DFT results

Compound, Symmetry, Functional, E_above_hull [meV/atom], Cohesive energy [eV per atom], N(E_F) [per eV per atom], γ_bare [mJ/(mol K²)], Mass density [g/cm3]
Pd7In2Ga2, P-1, r²SCAN, 66, 4.11, 0.35, 9.1, 10.44
monoclinic titanium arsenide Ti₇As₄, C2/m, r²SCAN, 6, 5.01, 0.64, 16.7, 5.93